Simulation summary

Ge5Te4Se (I4/mmm), electron carriers by r²SCAN+SOC (remark: The undoped crystal's own electrons and holes change the coefficient by 10 μV/K or more up to 10¹⁹ per cm³ at 300 K, up to 10²⁰ at 600 K and up to 10²⁰ at 900 K, and the second set's often at heavier doping and lower temperature too. Those values, of which some even have their sign reversed, hang on the gap, and on giving electrons and holes the same relaxation time. r2SCAN usually makes a gap too narrow. HSE06 gives these bands a gap of 0.25 eV) → thermopower S with 1e+20 carriers/cm³ at 300 K -123 μV/K, thermopower S with 1e+21 carriers/cm³ at 300 K -53 μV/K
Al0.25Ga0.75As/GaAs0.8125P0.1875 on GaAs(001) by HSE06+SOC → conduction band offset of the second layer with respect to the first layer -0.0757 eV, valence band offset of the first layer with respect to the second layer -0.0884 eV, computed band gap Eg of the first layer 1.62 eV, computed band gap Eg of the second layer 1.46 eV
AgGaTe2 (R3m), at 300 K by r²SCAN+rVV10 (remark: metallic, and in good metals electrons carry most of the heat; the lattice part leaves out scattering by electrons, so may be too high) → lattice thermal conductivity 1.5 W m-1 K-1, κ_lat without phonon-isotope scattering 1.5 W m-1 K-1, phonon thermal conductivity κph in grains of size 100 nm 1.1 W m-1 K-1, thermal diffusivity due to phonons 1.2 mm²/s, CV 1.31 MJ/(m³ K), heat-capacity-weighted anharmonic phonon linewidth as a percentage of frequency 5.1 [observed: AgGaTe2 (chalcopyrite, I-42d): thermal conductivity = 1 W/(m K) (300 K)]
Fm-3m Cu(110) on P21/c NdCuS2(001) by r²SCAN+rVV10 (remark: this method failed a lab check: work of separation) → work of separation W_sep 1.42 J/m²
glassy Al2SiO5, silver interstitial defect, mean over sites by HSE06 (remark: this method failed its lab check; a learned potential made the glass; HSE06 spreads holes too much in silica) → effective U for charge state 0 -0.31 eV
C9H12N2O3 (P-1) by r²SCAN+rVV10 → energy above the hull (EAH) 201 meV atom⁻¹, atomisation energy per atom 4.73 eV per atom, D_calc 1.41 g/cm^3
Na2Mo2O5(SeO3)2 (C2/c) by r²SCAN+SOC → hole-band spin splitting 0.00 meV, coefficient α of the SOC-induced valence-band spin splitting 0.00 eV Å, spin splitting ΔCB 0.00 meV, spin-splitting parameter α of the conduction band 0.00 eV Å
VMoO5F (P-1) by r²SCAN+U → magnetic moment 0.0 μB/atom